| Compound | Symmetry | Case | Functional | Chemical isomer shift of tin relative to SnO2 or CaSnO3 [mm/s] | QS(Sn) [mm/s] | Electric field gradient Vzz at Sn [×10²¹ V/m²] | ηQ(Sn) |
|---|---|---|---|---|---|---|---|
| Sn2TiSe6 | C2/m, monoclinic | Sn-119 Mossbauer data | r2SCAN+rVV10 | 1.36 | -0.31 | 3.70 | 0.19 |
| NaCrSnSe4 | Pm | 119Sn Mössbauer spectrum | r2SCAN+rVV10 | 1.42 | -0.03 | 0.34 | 0.27 |
| SnHg2I2 | Cmmm, orthorhombic | Sn-119 Mossbauer data | r2SCAN+rVV10 | 3.37 | 1.62 | -19.5 | 0.03 |
| HoPdSn | Pnma | 119Sn Mössbauer spectrum | DFT (r2SCAN) | 1.65 | -0.98 | 11.8 | 0.01 |
| Cs3Sn2(SO4)2Cl3 | C2/m | 119Sn Mössbauer spectrum | DFT (r2SCAN) | 3.54 | 1.54 | -18.5 | 0.17 |
| SrMgSnP2O8 | P-1, triclinic | Sn-119 Mossbauer data | DFT (r2SCAN) | 3.14 | 2.10 | -25.1 | 0.18 |
| Sn6NiSr2 | P-3m1, trigonal | Sn-119 Mossbauer data | DFT (r2SCAN) | 2.35 | 0.80 | -9.23 | 0.51 |
| SnCs2Br4Cl2 | C2/m, monoclinic | Sn-119 Mossbauer data | r2SCAN+rVV10 | 0.91 | -0.04 | 0.43 | 0.79 |